First-principles data

cesium cadmium antimonide CsCdSb (space group No. 129); r2SCAN+rVV10; volume of the conventional unit cell: 215.1 Å³; number of formula units Z: 2
C7H5NS5 (space group P-1); rVV10; volume of the conventional unit cell: 493.4 Å³; number of formula units Z: 2; volume per atom: 13.71 Å³
lithium potassium bismuth chloride LiK2BiCl6 (space group No. 146); PBEsol+D3(BJ) (remark: doubtful); volume of the conventional unit cell (hexagonal axes, Z = 3): 769.6 Å³; volume per atom: 25.65 Å³
indium aluminum fluoride In2AlF6 (space group No. 12); r²SCAN; volume of the conventional unit cell: 248.1 Å³; number of formula units Z: 2
LaBiIn2O6 (space group R32); r²SCAN; volume of the conventional unit cell (hexagonal axes, 30 atoms): 419.3 Å³; volume per atom: 13.98 Å³
orthorhombic AlYO3; r2SCAN+D3(BJ); volume of the conventional unit cell: 201.6 Å³; number of formula units Z: 4; volume per atom: 10.08 Å³
BiTeI (space group No. 156); PBE+D3(BJ); volume of the conventional unit cell: 111.5 Å³; number of formula units Z: 1; volume per atom: 37.16 Å³
scandium copper chromium sulfide ScCuCr2S4 (space group No. 123); GGA-PBE; volume of the conventional unit cell (8 atoms): 132.8 Å³; volume per atom: 16.60 Å³
Mg4CdS3Se2 (space group No. 160); optB88-vdW; volume of the conventional unit cell (hexagonal axes): 757.1 Å³; number of formula units Z: 3; volume per atom: 25.24 Å³
LiHfRhSn intermetallic (space group No. 216); GGA-PBEsol; volume of the conventional unit cell (Z = 4): 259.4 Å³; volume per atom: 16.21 Å³
manganese chromium oxide MnCrO4 (space group No. 82); r2SCAN+U; volume of the conventional unit cell: 267.4 Å³; number of formula units Z: 2
In3PAsSb (space group No. 6); GGA-PBEsol; volume of the conventional unit cell: 351.0 Å³; number of atoms in the cell: 12; volume per atom: 29.25 Å³